compound & space group & case & theory & remark & result & measured \\
\hline
Mg2AlB6 & R-3m & - & r²SCAN & - & directionally averaged linear coefficient of thermal expansion (CTE) at 300 K 8.159 ppm/°C; Gruneisen gamma at 300 K 1.435; constant-pressure heat capacity at 300 K 141.57 J/(mol K); entropy at 298.15 K 97.74 J/(mol K) & - \\
Ru$_{2}$CoPt$_{4}$Al intermetallic & P4/mmm, No. 123 & at the lattice parameters of Ru$_{2}$CoPt$_{4}$Cu & PBEsol+DMFT & - & electronic heat capacity coefficient 48.480 mJ/(mol K²) & - \\
iron aluminum silicide (Fe$_{5}$Al$_{4}$Si) & P4/mmm, No. 123 & - & PBEsol+DMFT & - & electronic heat capacity coefficient 46.02 mJ/(mol K²) & - \\
Nb$_{2}$Co$_{2}$Pd intermetallic & P4/mbm, No. 127 & - & r²SCAN & - & E above hull 51 meV per atom; energy of cohesion 5.44 eV atom⁻¹; total density of states (TDOS) at E$_{F}$ 0.56 per eV per atom; band value of the electronic specific heat coefficient 6.55 mJ/(mol K²); calculated density 9.56 g/cc & - \\
LaRhGa$_{2}$Al$_{4}$ intermetallic & P4/mmm, No. 123 & - & r²SCAN & - & E above hull 0.0 meV per atom; energy of cohesion 4.40 eV atom⁻¹; total density of states (TDOS) at E$_{F}$ 0.27 per eV per atom; band value of the electronic specific heat coefficient 5.12 mJ/(mol K²); calculated density 5.44 g/cc & - \\
LiSrAsO$_{4}$ & P6$_{3}$, No. 173 & - & a learned potential, harmonic, on a structure that the potential relaxed and DFT didn't & - & upper-to-lower edge frequency ratio of the lowest phonon band gap (machine-learning potential, 1 if no gap) 1.13; E$_{ZP}$ (ML potential) 71.5 meV per atom; S$_{vib}$ (298 K, MLIP) 139.3 J/(mol K) & - \\
spinel CuNi$_{2}$S$_{4}$ & - & - & r²SCAN & - & E above hull 0.0 meV per atom; energy of cohesion 4.01 eV atom⁻¹; total density of states (TDOS) at E$_{F}$ 0.41 per eV per atom; band value of the electronic specific heat coefficient 6.72 mJ/(mol K²); calculated density 4.72 g/cc & density 4.76 g/cm³ (fletcherite) \\
CaYGaGe & Amm2 & - & r²SCAN & - & E above hull 42 meV per atom; energy of cohesion 4.00 eV atom⁻¹; total density of states (TDOS) at E$_{F}$ 0.51 per eV per atom; band value of the electronic specific heat coefficient 4.80 mJ/(mol K²); calculated density 4.68 g/cc & - \\
manganese gallium selenide (MnGa$_{2}$Se$_{4}$) & I-42m, No. 121 & - & r2SCAN, quasi-harmonic to first order, at constant pressure, with the electrons' part, if any & - & r2SCAN isobaric heat capacity at 300 K 165.9 J/(mol K) & - \\
Hf$_{2}$Ir$_{3}$In$_{2}$ intermetallic & R-3m, No. 166 & - & r²SCAN & - & E above hull 0.0 meV per atom; energy of cohesion 6.33 eV atom⁻¹; total density of states (TDOS) at E$_{F}$ 0.25 per eV per atom; band value of the electronic specific heat coefficient 4.13 mJ/(mol K²); calculated density 14.66 g/cc; E$_{form}$ (SOC) -0.769 eV atom⁻¹ & - \\
NbPt$_{3}$Zn$_{2}$ intermetallic & P4/mmm, No. 123 & - & r²SCAN & - & E above hull 11 meV per atom; energy of cohesion 5.07 eV atom⁻¹; total density of states (TDOS) at E$_{F}$ 0.35 per eV per atom; band value of the electronic specific heat coefficient 4.92 mJ/(mol K²); calculated density 15.1 g/cc; E$_{form}$ (SOC) -0.646 eV atom⁻¹ & - \\
FeNi2PdPt & P21/m & - & r²SCAN & - & E above hull 100 meV per atom; energy of cohesion 4.85 eV atom⁻¹; total density of states (TDOS) at E$_{F}$ 0.86 per eV per atom; band value of the electronic specific heat coefficient 10.10 mJ/(mol K²); calculated density 12.26 g/cc; E$_{form}$ (SOC) -0.097 eV atom⁻¹ & - \\
cerium sulfide (Ce$_{2}$S$_{5}$) & P4$_{2}$/nmc, No. 137 & - & r²SCAN & - & E above hull 43 meV per atom; energy of cohesion 4.98 eV atom⁻¹; total density of states (TDOS) at E$_{F}$ 0.86 per eV per atom; band value of the electronic specific heat coefficient 14.28 mJ/(mol K²); calculated density 5.08 g/cc & - \\
aluminum titanium oxide (AlTi$_{3}$O$_{6}$) & P2/c, No. 13 & - & r2SCAN, harmonic, at constant volume & - & harmonic phonon specific heat C$_{ph}$ at 298 K using the r2SCAN functional 183 J/(mol K) & - \\
ScMg$_{5}$ intermetallic & Cmmm, No. 65 & - & r²SCAN & - & E above hull 9 meV per atom; energy of cohesion 2.11 eV atom⁻¹; total density of states (TDOS) at E$_{F}$ 0.58 per eV per atom; band value of the electronic specific heat coefficient 8.22 mJ/(mol K²); calculated density 2.02 g/cc & - \\
sodium boride (Na$_{2}$B$_{29}$) & Imm2, No. 44 & - & r²SCAN & - & E above hull 60 meV per atom; energy of cohesion 5.88 eV atom⁻¹; total density of states (TDOS) at E$_{F}$ 0.10 per eV per atom; band value of the electronic specific heat coefficient 7.1 mJ/(mol K²); calculated density 2.40 g/cc & - \\
silver plutonium fluoride (Ag$_{6}$PuF$_{12}$) & R-3, No. 148 & - & r²SCAN & - & E above hull 56 meV per atom; energy of cohesion 3.53 eV atom⁻¹; total density of states (TDOS) at E$_{F}$ 0.48 per eV per atom; band value of the electronic specific heat coefficient 21.7 mJ/(mol K²); calculated density 6.18 g/cc; E$_{form}$ (SOC) -1.905 eV atom⁻¹ & - \\
zirconium nickel antimonide (Zr$_{2}$Ni$_{9}$Sb) & P4/mmm, No. 123 & - & r²SCAN & - & E above hull 52 meV per atom; energy of cohesion 4.95 eV atom⁻¹; total density of states (TDOS) at E$_{F}$ 0.36 per eV per atom; band value of the electronic specific heat coefficient 10.2 mJ/(mol K²); calculated density 9.04 g/cc; E$_{form}$ (SOC) -0.304 eV atom⁻¹ & - \\
glassy Fe$_{0.78}$P$_{0.12}$B$_{0.1}$ & - & - & r²SCAN & a learned potential made the glass & phonon entropy at 300 K 3.18 k_B per atom; ZPE 45.0 meV per atom & - \\
(11-20)-oriented CuZnOS surface & P3m1, No. 156 & 8.3 Å thin film & PBEsol+DMFT & doubtful: the k-mesh, or the interpolation on it, may be too coarse & electronic heat capacity coefficient 5.880 mJ/(mol K²) & - \\
platinum rhodium telluride (Pt$_{2}$RhTe$_{6}$) & C2/m, No. 12 & - & r2SCAN+rVV10 & - & E above hull 56 meV per atom; energy of cohesion 4.08 eV atom⁻¹; total density of states (TDOS) at E$_{F}$ 0.35 per eV per atom; band value of the electronic specific heat coefficient 7.47 mJ/(mol K²); calculated density 8.68 g/cc; E$_{form}$ (SOC) -0.396 eV atom⁻¹ & - \\
tin titanium telluride (Sn$_{2}$TiTe$_{6}$) & R-3, No. 148 & - & PBEsol+DMFT & - & electronic heat capacity coefficient 16.866 mJ/(mol K²) & - \\
Rh2PdSn4 & R-3m & - & r²SCAN & - & E above hull 44 meV per atom; energy of cohesion 4.43 eV atom⁻¹; total density of states (TDOS) at E$_{F}$ 0.38 per eV per atom; band value of the electronic specific heat coefficient 6.30 mJ/(mol K²); calculated density 9.17 g/cc; E$_{form}$ (SOC) -0.418 eV atom⁻¹ & - \\
RuAl$_{5}$ intermetallic & P-62m, No. 189 & - & PBEsol+DMFT & - & electronic heat capacity coefficient 5.442 mJ/(mol K²) & - \\